DFT results

Task: estimate the PET-OMAD-S (machine-learned potential) result for tetragonal Zn₂LaSi₂ (zinc lanthanum silicide) (P4/mmm, #123).
Answer: bulk modulus 83 GPa

Task: estimate the r²SCAN+rVV10 result for orthorhombic MgSb (magnesium antimonide) (Pbca, #61).
Answer: bulk modulus 46 GPa

Task: estimate the DFT (r2SCAN) result for trigonal Rb₂IrF₆ (rubidium iridium fluoride) (P3̄m1, #164).
Answer: bulk modulus 30 GPa

Q: What does DFT (r2SCAN) give for MnRu4Ga3 (I4/mmm)?
A: The bulk modulus is 225 GPa.

Task: estimate the r²SCAN+rVV10 result for monoclinic C₉H₁₇NO₄ (P2₁, #4).
Answer: bulk modulus 14 GPa

Q: What does DFT (PBEsol) give for orthorhombic Ti₂TaSn intermetallic (Cmcm, #63)?
A: The bulk modulus is 146 GPa.

Task: estimate the r²SCAN+rVV10 result for monoclinic C₇H₁₃N₃O₃ (P2₁, #4).
Answer: bulk modulus 15 GPa

Task: estimate the DFT (r2SCAN) result for tetragonal SnCaO₂S (P4mm, #99).
Answer: bulk modulus 96 GPa

Task: estimate the DFT (r2SCAN) result for La2Pd6AuB (C2/m).
Answer: bulk modulus 104 GPa

Task: estimate the r²SCAN+rVV10 result for RbSmSe2 (R-3m).
Answer: bulk modulus 40 GPa

Q: What does DFT (r2SCAN) give for rhombohedral Sr₃B₂O₆ (R3̄c, #167)?
A: The bulk modulus is 79 GPa.

Task: estimate the DFT (r2SCAN) result for rhombohedral Nb₂Mn₃Ge (niobium manganese germanide) (R3̄m, #166).
Answer: bulk modulus 127 GPa

Q: What does r²SCAN+rVV10 give for Y3HfO(OH)11 (P1)?
A: The bulk modulus is 93 GPa.

Q: What does DFT (r2SCAN) give for monoclinic MnFe₂Zn₆ intermetallic (C2/m, #12)?
A: The bulk modulus is 110 GPa.

Q: What does DFT (r2SCAN) give for monoclinic MgRuO₄ (magnesium ruthenium oxide) (P2/c, #13)?
A: The bulk modulus is 146 GPa.

Task: estimate the DFT (r2SCAN) result for hexagonal SnTi₄C₂Sb (P6̄m2, #187).
Answer: bulk modulus 145 GPa

Task: estimate the DFT (r2SCAN) result for tetragonal Ba₂Au₄Zn₃Ga intermetallic (P4̄m2, #115).
Answer: bulk modulus 66 GPa

Q: What does DFT (r2SCAN) give for hexagonal Hf₂GaC (hafnium gallium carbide) (P6₃/mmc, #194)?
A: The bulk modulus is 150 GPa.

Task: estimate the DFT (r2SCAN) result for orthorhombic GePS (Pnna, #52).
Answer: bulk modulus 22 GPa

Q: What does DFT (r2SCAN) give for tetragonal PtCu₄Zn₄ intermetallic (I4/mmm, #139)?
A: The bulk modulus is 148 GPa.

Q: What does DFT (r2SCAN) give for monoclinic BaInF₅ (barium indium fluoride) (C2/c, #15)?
A: The bulk modulus is 57 GPa.

Q: What does DFT (PBEsol) give for Co3Cu5 (R-3m)?
A: The bulk modulus is 192 GPa.

Task: estimate the DFT (r2SCAN) result for tetragonal ordered Ge₀.₅Si₀.₅S₂ (I4̄, #82).
Answer: bulk modulus 27 GPa

Q: What does DFT (r2SCAN) give for rhombohedral Ca₂Ag₂Zn₁₅ intermetallic (R3̄m, #166)?
A: The bulk modulus is 81 GPa.